M06-SX predicts that RhSn2 [#225] has a volume of the unit cell of 252.8 Å³ and a number of formula units Z of 4. DFT (PBEsol) gives CdZn3S3Te [#8] a cell volume of 360.3 Å³ and a number of atoms in the cell of 16. r²SCAN+D3(BJ) gives BaSbSe2F [#14] a conventional cell volume of 549.6 Å³ and a number of atoms in the cell of 20. PET-OMat-S (machine-learned potential) predicts that CoPtCu2 [P4mm] has a unit cell volume of 50.68 Å³ and a number of formula units Z of 1. SevenNet-0 (machine-learned potential) gives Y3RhPd2InSn2 [#38] (remark: doubtful: it relaxed to a cell whose proportions differ from the given one's by over 8%) a unit cell volume (18 atoms) of 396.4 Å³. DFT (r2SCAN) predicts that Cd2PoSe [#31] has a unit cell volume (8 atoms) of 266.3 Å³. PW91 gives W2MoSi3Ge3 [#5] a unit-cell volume of 262.8 Å³, a number of atoms in the cell of 18 and a volume per atom of 14.60 Å³. DFT (PBE) gives NaCuSe [#129] a conventional cell volume of 116.3 Å³ and a number of formula units Z of 2. HSEsol gives Mg24Zn7SnTe32 [#215] a volume of the conventional unit cell (Z = 1) of 2061 Å³. DFT (r2SCAN) gives LaPt2Al5 [#71] a unit cell volume (16 atoms) of 298.9 Å³. DFT (PBEsol) predicts that Al6BAs7 [R3m] has a unit cell volume (hexagonal axes, 42 atoms) of 905.7 Å³ and a volume per atom of 21.56 Å³. DFT (PBEsol) gives LaYRu2Co2B4 [#21] a cell volume (Z = 2) of 270.3 Å³. PBE0 gives InAl5As4P2 [P3m1] a cell volume (Z = 1) of 274.0 Å³. DFT (r2SCAN) predicts that Ca2BN2F [#62] has a volume of the unit cell (24 atoms) of 332.2 Å³. hybrid DFT (HSE06) predicts that TaNi6Sb [P4/mmm] has a conventional cell volume of 98.09 Å³ and a number of atoms in the cell of 8. r²SCAN+D3(BJ) gives HfSn2S4Se2 [#164] a volume of the unit cell (9 atoms) of 214.3 Å³. r²SCAN+rVV10 predicts that Mg3CdIn8S16 [#10] has a unit cell volume of 623.0 Å³, a number of atoms in the cell of 28 and a volume per atom of 22.25 Å³. DFT (PBEsol) predicts that CoTlSi [#11] has a volume of the unit cell of 97.30 Å³ and a number of formula units Z of 2. vdW-DF-cx gives CsAlSi3P4 [P21/m] a unit-cell volume of 460.3 Å³ and a number of atoms in the cell of 18. r²SCAN+SOC predicts that V2In2N [R-3m] has a cell volume V (hexagonal axes) of 235.7 Å³ and a number of atoms in the cell of 15. DFT (r2SCAN) predicts that La2MgBe2Si2O10 [#14] has a unit cell volume (Z = 2) of 382.2 Å³. DFT (r2SCAN) gives ScMnNiSb2 [#24] a unit-cell volume (Z = 4) of 418.2 Å³ and a volume per atom of 20.91 Å³. r²SCAN+D3(BJ) predicts that β-Si3N4 [P63/m] has a volume of the conventional unit cell of 145.5 Å³ and a number of formula units Z of 2. DFT (PBEsol) gives In3AlN3Sb [P3m1] a unit-cell volume (Z = 1) of 144.6 Å³.